Simulation summary

When La2ScZrSnSiN (C2/m) is calculated with r2SCAN, the cell volume V is 656.9 Å³ and the number of atoms in the cell is 28.
When Pd3Pb (Pm-3m) is calculated with LDA, the cell volume V (Z = 1) is 64.12 Å³ and the volume per atom is 16.03 Å³.